r2SCAN gives a neutral vacant mercury site (next to 1 S and 3 Se) in Hg$_{4}$SSe$_{3}$ in Pmm2, #25 (32-atom simulation cell) a mean outward displacement of first-shell atoms from the defect site of -0.216 Å and a maximum displacement of a host atom from its unrelaxed position of 0.267 Å. r2SCAN+rVV10 predicts that C14H10Cl2Cu2N4 in P21/c has an average Bader charge of Cu of 0.77 e, an average Bader charge of C of 0.14 e, an average Bader charge of N of -0.75 e, an average Bader charge of H of 0.08 e and an average Bader charge of Cl of -0.69 e. r2SCAN gives Tc2H in P-3m1 a reflectivity for light of wavelength 450 nm of 67 %, a reflectivity for light of wavelength 550 nm of 60 %, a reflectivity for light of wavelength 633 nm of 57 % and a reflectivity for light of wavelength 650 nm of 56 %. HSE06 gives InSnO$_{3}$ in P$\bar{3}$1m, #162 a calculated band-gap energy of 2.20 eV. r2SCAN gives Mn$_{2}$Ru in Fd$\bar{3}$m, #227 a magnitude of the Ru quadrupole coupling constant of 16.2 MHz and a frequency of the uppermost Ru NQR line of 4.66 MHz. r2SCAN+U predicts that CrPO4 in Imma has an E$_{f}$ of -2.47 eV per atom. r2SCAN+U predicts that Sr$_{2}$CuFeSn$_{2}$O$_{6}$ in Pnc2, #30 has a calculated smallest direct gap of 1.87 eV. r2SCAN with HSE06 band edges gives the Zn/Cd$_{2}$SeTe(001) metal-semiconductor junction (remark: this method failed a lab check: a barrier's change between two contacts on one III–V crystal; this method failed a lab check: a barrier's change between two nitrides or other such compounds on Si or Ge) an E$_{c}$ − E$_{F}$ at the interface of -0.03 eV and an E$_{F}$ − E$_{v}$ at the interface of 1.13 eV.